Calculated properties

According to r²SCAN+rVV10 shifted to the HSE06 gap, BaSn3S4 in Pm, monoclinic has a computed E_onset − E_g of 0.02 eV, a photon energy hν at the 10 per micron onset of direct absorption of 2.14 eV, an α_dir(589 nm) of 8.5 per μm and a photovoltaic efficiency limit of a 0.5 μm film from direct optical transitions of 31.1 %.

At the DFT-r2SCAN level, a randomly substituted solid solution of (Ta0.25V0.75)2GaC in P63/mmc, hexagonal shows a ΔE_mix of 15.5 meV atom⁻¹, a solid-solution interaction parameter W of 0.166 eV per shared site, a crystallographic density D_x of 8.30 g cm⁻³ and a volume expansion relative to Vegard's rule of 0.7 %.

At the r²SCAN + SOC level, Cs2ZrTe3O12 in R-3m, rhombohedral shows a VB spin splitting of 0.00 meV, a linear-in-k valence-band spin-splitting parameter of 0.00 eV Å, a conduction band spin-splitting energy of 0.00 meV and a spin-splitting coefficient α_CB of 0.00 eV Å.

At the mBEEF level, a (100)-oriented surface of MoPt3 in I4/mmm, tetragonal (3.9 Å film) (remark: doubtful: it includes the strain energy of another functional's geometry) shows an E_surf of 2.40 J/m^2.

According to r²SCAN+rVV10, CsAg2TaTe4 in Ama2, orthorhombic has a Te 5s orbital occupancy per atom of 1.8, a DOS-weighted average of E − E_VBM over occupied Te 5s states of -10.99 eV, a Te 5p orbital occupancy per atom of 4.6 and a DOS-weighted average of E − E_VBM over occupied Te 5p states of -2.32 eV.

According to DFT-r2SCAN, Cl_i in non-crystalline tantalum-oxygen (28.6 at.% Ta and 71.4 at.% O) (mean over sites) (remark: the same calculation in HSE06 failed its lab check; a learned potential made the glass) has a trap level E_t − E_v (+1/0) of 1.68 eV, an acceptor ionization energy (0/-1) of 0.82 eV and a trap level E_t − E_v (+1/-1) of 1.25 eV.

At the DFT-r2SCAN level, scheelite lanthanum orthoniobate (+0.8% biaxial strain in the (001) plane) shows a wavenumber of the lowest-lying optical phonon at the Brillouin zone centre (negative if imaginary) of 93.38 cm-1, an average ε_∞ of 4.318, a n_∞ (orientational average) of 2.078 and a Δn (n_e − n_o) of -0.054. Experimentally, unstrained LaNbO4 (C2/c) has a refractive index of 2.105 (at 589 nm, middle principal value).

At the DFT-r2SCAN level, Ca2Cu3P4 in Ibam shows an interband part of Im ε(ω) at a photon energy of 0.5 eV of 16, an interband part of Im ε(ω) at a photon energy of 0.75 eV of 5.7, an interband part of Im ε(ω) at a photon energy of 1 eV of 3.5, an interband part of Im ε(ω) at a photon energy of 1.25 eV of 4.7, an interband part of Im ε(ω) at a photon energy of 1.5 eV of 7.3 and an interband part of Im ε(ω) at a photon energy of 2 eV of 10.